First-principles data

tetragonal Sr2HfZrO6 (P4/mmm, tetragonal) by DFT (PBE) -> cell volume (10 atoms) 144.0 Å³
trigonal NaBaLaBr6 (P3, trigonal) by MACE-MPA-0 (machine-learned potential) -> cell volume 281.9 Å³, number of formula units Z 1
Mn2RuGaN (P4/mmm) by rMS-RPBEl -> cell volume 60.71 Å³, number of atoms in the cell 5
Pd by DFT (PBE) -> cell volume (4 atoms) 61.17 Å³
orthorhombic Ag3Al5 (Amm2, orthorhombic) by HISS -> cell volume (16 atoms) 265.8 Å³
rhombohedral GaAl3P3Sb (R3m, rhombohedral) by optPBE-vdW -> cell volume (hexagonal axes) 555.4 Å³, number of formula units Z 3
LiTaO2 (P63/mmc) by r2SCAN meta-GGA -> cell volume (Z = 2) 75.84 Å³
hexagonal Li3NbO4 (P6_3mc, hexagonal) by DFT (PBEsol) -> cell volume 177.3 Å³, number of formula units Z 2
Al2In2GaN5 (R-3m) by MACE-MPA-0 (machine-learned potential) -> cell volume (hexagonal axes, 30 atoms) 315.9 Å³
Zn2HgAsI3 (Pm) by HSE06 hybrid DFT -> cell volume 248.5 Å³, number of atoms in the cell 7
orthorhombic Ba4BiInO8 (Cmmm, orthorhombic) by r2SCAN meta-GGA -> cell volume 483.6 Å³, number of formula units Z 2
orthorhombic CaYCo2Si (Imm2, orthorhombic) by MACE-MPA-0 (machine-learned potential) (remark: doubtful: it relaxed to a cell whose proportions differ from the given one's by over 8%) -> cell volume 177.7 Å³, number of atoms in the cell 10, volume per atom 17.77 Å³
hexagonal MoO3 (P6_3, hexagonal) by MS0 -> cell volume 98.94 Å³, number of formula units Z 2
triclinic Sc4TaNb3(PO4)8(SO4)4 (P1, triclinic) by r²SCANh -> cell volume (68 atoms) 985.3 Å³
monoclinic Ag6Al (C2/m, monoclinic) by GFN1-xTB (tight binding) (remark: doubtful: it relaxed to a cell whose proportions differ from the given one's by over 8%) -> cell volume (Z = 2) 258.7 Å³
MoO(OH)3 (P1) by r²SCAN+U+rVV10 -> cell volume (Z = 1) 75.68 Å³
monoclinic LaGaSe2 (Pm, monoclinic) by r2SCAN meta-GGA -> cell volume (4 atoms) 99.92 Å³
BaLaNO (R3m) by ωB97X -> cell volume (hexagonal axes, 12 atoms) 244.3 Å³
rhombohedral CuTaO3 (R-3c, rhombohedral) by HSE06 hybrid DFT -> cell volume (hexagonal axes) 331.2 Å³, number of formula units Z 6
K2NaLi3Ni2O4 (C222) by HSE06 hybrid DFT -> cell volume (24 atoms) 333.0 Å³
Li3Al2GaO6 (C2/m) by DFT (PBEsol) -> cell volume 199.8 Å³, number of atoms in the cell 24
rhombohedral ZnFe2O4 (R3m, rhombohedral) by r²SCAN+U -> cell volume (hexagonal axes, 42 atoms) 449.4 Å³, volume per atom 10.70 Å³
monoclinic Cs2Hg2UBr6 (C2/m, monoclinic) by r²SCAN+rVV10 -> cell volume (22 atoms) 846.1 Å³
2H delafossite CuAlO2 by r2SCAN meta-GGA -> cell volume 79.20 Å³, number of formula units Z 2, volume per atom 9.900 Å³